First-principles data

Formula; Space group; Case; Functional; Remark; Result
Ba2MgB6O12; #148; Mg-on-Ba antisite defect, in the growth that favours it most; r2SCAN with HSE06 band edges; -; "defect formation energy of the 0 charge state for EF at the valence band edge 2.11 eV; defect formation energy of the -1 charge state for EF at the valence band edge 8.50 eV; defect formation energy of the -2 charge state for EF at the valence band edge 15.35 eV"
olivine-type Ca2SiSe4; -; Co on the Ca site, site 4a at 0 0 0, in the growth that favours it most; r2SCAN+rVV10 with HSE06 band edges; -; "defect formation energy of the +2 charge state for EF at the valence band edge 0.27 eV; defect formation energy of the +1 charge state for EF at the valence band edge 0.00 eV; defect formation energy of the 0 charge state for EF at the valence band edge 0.61 eV; defect formation energy of the -1 charge state for EF at the valence band edge 3.00 eV"
Cu2ZnSiTe2S2; #5; S vacancy, in the growth that favours it most; r2SCAN with HSE06 band edges; -; "defect formation energy of the +2 charge state for EF at the valence band edge 2.57 eV; defect formation energy of the 0 charge state for EF at the valence band edge 1.67 eV; defect formation energy of the -1 charge state for EF at the valence band edge 2.77 eV; defect formation energy of the -2 charge state for EF at the valence band edge 4.28 eV"
ilmenite-type CuVO3; #148; Dy on the Cu site, in the growth that favours it most; r2SCAN with HSE06 band edges; further charges may be stable; "defect formation energy of the +2 charge state for EF at the valence band edge 0.24 eV; defect formation energy of the +1 charge state for EF at the valence band edge 1.61 eV; defect formation energy of the 0 charge state for EF at the valence band edge 3.04 eV"
2H-MoS2; P63/mmc; Mn on Mo's site, in the growth that favours it most; r2SCAN+rVV10 with HSE06 band edges; -; "defect formation energy of the +1 charge state for EF at the valence band edge 1.35 eV; defect formation energy of the 0 charge state for EF at the valence band edge 1.58 eV; defect formation energy of the -1 charge state for EF at the valence band edge 2.40 eV; defect formation energy of the -2 charge state for EF at the valence band edge 3.80 eV"
AgCu3O2; #166; Zn on the Cu site, in the growth that favours it most; r2SCAN with HSE06 band edges; further charges may be stable; "defect formation energy of the +1 charge state for EF at the valence band edge 0.57 eV; defect formation energy of the 0 charge state for EF at the valence band edge 1.90 eV"
Sc2(CN2)3 (scandium carbodiimide); #167; Si on the N site, in equilibrium with the phases into which the crystal would decompose; r2SCAN with HSE06 band edges; further charges may be stable; "defect formation energy of the +3 charge state for EF at the valence band edge 0.13 eV; defect formation energy of the +2 charge state for EF at the valence band edge 3.00 eV; defect formation energy of the +1 charge state for EF at the valence band edge 4.74 eV; defect formation energy of the 0 charge state for EF at the valence band edge 7.37 eV; defect formation energy of the -1 charge state for EF at the valence band edge 10.28 eV"
Y5ScN6; #12; H interstitial defect, in the growth that favours it most; r2SCAN with HSE06 band edges; -; "defect formation energy of the +1 charge state for EF at the valence band edge -0.09 eV; defect formation energy of the 0 charge state for EF at the valence band edge 0.97 eV"
In2Ti2O7; #12; Sn on the In site, in the growth that favours it most; r2SCAN with HSE06 band edges; further charges may be stable; "defect formation energy of the +1 charge state for EF at the valence band edge -3.08 eV; defect formation energy of the -1 charge state for EF at the valence band edge 4.97 eV"
AgGaSiSe4; #82; Ga-on-Ag antisite defect, in the growth that favours it most; r2SCAN+rVV10 with HSE06 band edges; further charges may be stable; "defect formation energy of the +2 charge state for EF at the valence band edge -1.05 eV; defect formation energy of the +1 charge state for EF at the valence band edge 0.24 eV; defect formation energy of the 0 charge state for EF at the valence band edge 1.69 eV"
Sr2MgH6; P-3m1; H vacancy, in equilibrium with the phases into which the crystal would decompose; r2SCAN with HSE06 band edges; -; "defect formation energy of the +1 charge state for EF at the valence band edge -1.78 eV; defect formation energy of the 0 charge state for EF at the valence band edge 0.79 eV; defect formation energy of the -1 charge state for EF at the valence band edge 4.00 eV"
BaGa(BO3)F2; #176; Cl on the O site, in the growth that favours it most; r2SCAN with HSE06 band edges; -; "defect formation energy of the 0 charge state for EF at the valence band edge 5.31 eV; defect formation energy of the -1 charge state for EF at the valence band edge 10.48 eV"
Lu3ScO6; #148; interstitial Sc, in the growth that favours it most; r2SCAN with HSE06 band edges; -; defect formation energy of the -3 charge state for EF at the valence band edge 22.48 eV
Ag2GeTeS2; #44; F on the Te site, in the growth that favours it most; r2SCAN+rVV10 with HSE06 band edges; -; "defect formation energy of the +1 charge state for EF at the valence band edge 1.03 eV; defect formation energy of the 0 charge state for EF at the valence band edge 1.42 eV; defect formation energy of the -1 charge state for EF at the valence band edge 2.03 eV"
AgSO3F; P21; interstitial F, in the growth that favours it most; r2SCAN with HSE06 band edges; further charges may be stable; "defect formation energy of the 0 charge state for EF at the valence band edge 0.47 eV; defect formation energy of the -1 charge state for EF at the valence band edge 2.61 eV"
TlAgTe; #62; F on the Te site, in the growth that favours it most; r2SCAN+rVV10 with HSE06 band edges; -; "defect formation energy of the +1 charge state for EF at the valence band edge 1.25 eV; defect formation energy of the 0 charge state for EF at the valence band edge 2.11 eV; defect formation energy of the -1 charge state for EF at the valence band edge 2.27 eV"
Ag2CdSiTe2Se2; C2; Si vacancy, in the growth that favours it most; r2SCAN+rVV10 with HSE06 band edges; -; "defect formation energy of the +2 charge state for EF at the valence band edge 1.37 eV; defect formation energy of the +1 charge state for EF at the valence band edge 2.23 eV; defect formation energy of the 0 charge state for EF at the valence band edge 2.07 eV; defect formation energy of the -2 charge state for EF at the valence band edge 3.94 eV; defect formation energy of the -3 charge state for EF at the valence band edge 5.29 eV"
orthorhombic copper cadmium germanium selenide; -; N on the Se site, site 2a at 0 0.7 0.36, in the growth that favours it most; r2SCAN with HSE06 band edges; -; "defect formation energy of the 0 charge state for EF at the valence band edge 3.10 eV; defect formation energy of the -1 charge state for EF at the valence band edge 3.15 eV"
monoclinic strontium metaniobate; -; interstitial Sr, in the growth that favours it most; r2SCAN with HSE06 band edges; further charges may be stable; "defect formation energy of the +2 charge state for EF at the valence band edge -5.91 eV; defect formation energy of the +1 charge state for EF at the valence band edge -1.86 eV"
K3Au3Sb2; #166; Ba on the Au site, in the growth that favours it most; r2SCAN+rVV10 with HSE06 band edges; further charges may be stable; "defect formation energy of the +1 charge state for EF at the valence band edge 1.44 eV; defect formation energy of the 0 charge state for EF at the valence band edge 2.82 eV; defect formation energy of the -1 charge state for EF at the valence band edge 4.79 eV"
ilmenite-type zinc metatitanate; -; interstitial O, in the growth that favours it most; r2SCAN with HSE06 band edges; -; "defect formation energy of the +2 charge state for EF at the valence band edge 1.36 eV; defect formation energy of the +1 charge state for EF at the valence band edge 1.93 eV; defect formation energy of the 0 charge state for EF at the valence band edge 3.04 eV; defect formation energy of the -1 charge state for EF at the valence band edge 6.20 eV; defect formation energy of the -2 charge state for EF at the valence band edge 8.34 eV"
Bi10O12(SeO4)3; #5; Zr on the Bi site, site 4c at 0.08 0.5 0.59, in equilibrium with the phases into which the crystal would decompose; r2SCAN with HSE06 band edges; -; "defect formation energy of the +1 charge state for EF at the valence band edge -0.76 eV; defect formation energy of the 0 charge state for EF at the valence band edge 1.87 eV; defect formation energy of the -1 charge state for EF at the valence band edge 3.29 eV"
luzonite-type In3GaAs4; #215; In vacancy, in the growth that favours it most; r2SCAN+rVV10 with HSE06 band edges; further charges may be stable; "defect formation energy of the +3 charge state for EF at the valence band edge 2.26 eV; defect formation energy of the +2 charge state for EF at the valence band edge 2.41 eV; defect formation energy of the +1 charge state for EF at the valence band edge 2.08 eV; defect formation energy of the -1 charge state for EF at the valence band edge 3.57 eV; defect formation energy of the -2 charge state for EF at the valence band edge 3.94 eV; defect formation energy of the -3 charge state for EF at the valence band edge 4.34 eV"
Ba13Sn8Si6As22; I-42m; Ba vacancy, site 16j at 0.13 0.37 0.58, in the growth that favours it most; r2SCAN+rVV10 with HSE06 band edges; -; "defect formation energy of the 0 charge state for EF at the valence band edge 1.84 eV; defect formation energy of the -1 charge state for EF at the valence band edge 1.87 eV; defect formation energy of the -2 charge state for EF at the valence band edge 1.98 eV"